With PET-OMat-S (machine-learned potential), we obtain for Ti$_3$Ni$_3$GeSi$_2$ (P$\bar{6}$2m, #189) a unit cell volume (9 atoms) of 121.3 Å³ and a volume per atom of 13.48 Å³.
Calculations on Na2LaAlS4 (I-42m) with r2SCAN yield a unit-cell volume of 371.0 Å³ and a number of formula units Z of 2.
With r2SCAN, we obtain for Ca$_6$ZrO$_8$ (Fm$\bar{3}$m, #225) a volume of the unit cell of 868.8 Å³, a number of atoms in the cell of 60 and a volume per atom of 14.48 Å³.
Calculations on ordered W$_{0.75}$Mo$_{0.25}$S$_2$ (Imm2, #44) with r²SCAN+D3(BJ) yield a unit cell volume (24 atoms) of 430.6 Å³.
Calculations on half-Heusler NbCoGe with r2SCAN yield a unit cell volume of 182.3 Å³ and a number of atoms in the cell of 12.
Calculations on Rh$_4$AgCu (Amm2, #38) with PET-OMat-S (machine-learned potential) yield a volume of the unit cell (12 atoms) of 172.3 Å³.
With r2SCAN, we obtain for CaYPt$_2$ (Fm$\bar{3}$m, #225) a unit cell volume (Z = 4) of 332.8 Å³.
With PET-OMAD-S (machine-learned potential), we obtain for NaCl-type stannous selenide a volume of the conventional unit cell (8 atoms) of 210.3 Å³ and a volume per atom of 26.28 Å³.
Calculations on AuCuS (Cmcm) with MACE-MPA-0 (machine-learned potential) yield a volume of the unit cell (Z = 4) of 230.7 Å³ and a volume per atom of 19.23 Å³.
Calculations on Ni$_7$GeO$_{12}$ (P1, #1) with r²SCAN+U yield a unit cell volume of 184.6 Å³ and a number of atoms in the cell of 20.
With SevenNet-0 (machine-learned potential), we obtain for Ga$_2$CO (I$\bar{4}$2d, #122) a cell volume V of 200.6 Å³ and a number of atoms in the cell of 16.
With PBEsol, we obtain for Sr$_2$CuO$_4$ (I4/mmm, #139) a cell volume V (14 atoms) of 178.8 Å³ and a volume per atom of 12.77 Å³.
Calculations on δ-gallium monoselenide with rev-vdW-DF2 yield a cell volume of 399.4 Å³ and a number of atoms in the cell of 16.
Calculations on Mo2Ag2CuAl3 (P4mm) with PET-OMat-S (machine-learned potential) yield a cell volume V (8 atoms) of 124.0 Å³.
Calculations on Co$_3$Ge (Pm$\bar{3}$m, #221) with r2SCAN yield a cell volume V of 45.96 Å³, a number of atoms in the cell of 4 and a volume per atom of 11.49 Å³.
With PBEsol, we obtain for ZrMoGe$_4$ (F222, #22) a cell volume V of 390.0 Å³, a number of atoms in the cell of 24 and a volume per atom of 16.25 Å³.
With r2SCAN, we obtain for Cu$_{14}$InGa (P4/mmm, #123) a volume of the unit cell of 195.7 Å³ and a number of formula units Z of 1.
Calculations on Zr4SnC3 (R-3m) with r2SCAN yield a unit-cell volume (hexagonal axes) of 375.4 Å³, a number of atoms in the cell of 24 and a volume per atom of 15.64 Å³.
With r2SCAN, we obtain for Zn$_2$OSe (I$\bar{4}$2d, #122) a unit-cell volume (Z = 4) of 262.6 Å³.
Calculations on MgHfGa$_2$ (P4/mmm, #123) with PBEsol yield a unit cell volume of 68.97 Å³ and a number of formula units Z of 1.
With r2SCAN, we obtain for VGe (P213) a volume of the conventional unit cell (8 atoms) of 113.5 Å³.
Calculations on Ti5N7 (P4/mmm) with r2SCAN yield a volume of the conventional unit cell of 121.9 Å³ and a number of atoms in the cell of 12.
Calculations on LaZn2Al2 (P4/mmm) with optPBE-vdW yield a volume of the conventional unit cell of 101.6 Å³, a number of formula units Z of 1 and a volume per atom of 20.33 Å³.
With r²SCAN+rVV10, we obtain for Pb$_2$OS (C2/c, #15) a conventional cell volume (16 atoms) of 359.7 Å³.
Calculations on WC-type molybdenum monophosphide with PBE yield a volume of the unit cell (2 atoms) of 29.11 Å³.
With r²SCAN+U, we obtain for Ni$_2$Mn$_3$O$_8$ (R$\bar{3}$m, #166) a unit cell volume (hexagonal axes, 39 atoms) of 418.5 Å³.
Calculations on TiTa$_2$Bi (P4/nmm, #129) with r2SCAN yield a volume of the unit cell (Z = 2) of 170.4 Å³.
With r2SCAN, we obtain for TiPtZn (P4/nmm, #129) a unit cell volume of 93.96 Å³, a number of atoms in the cell of 6 and a volume per atom of 15.66 Å³.
With CHGNet 0.3.0+D3(BJ) (machine-learned potential), we obtain for β-trisilicon tetranitride a unit-cell volume of 146.0 Å³ and a number of formula units Z of 2.
Calculations on Y$_4$MnCuTi$_2$O$_{12}$ (P$\bar{1}$, #2) with MACE-MPA-0 (machine-learned potential) yield a unit-cell volume of 239.4 Å³ and a number of formula units Z of 1.
With r2SCAN, we obtain for CsRb3Se12 (P1) a unit-cell volume of 548.4 Å³ and a number of formula units Z of 1.
Calculations on ScHf$_2$Ir$_9$ (P4/mmm, #123) with r2SCAN yield a unit cell volume of 182.8 Å³ and a number of atoms in the cell of 12.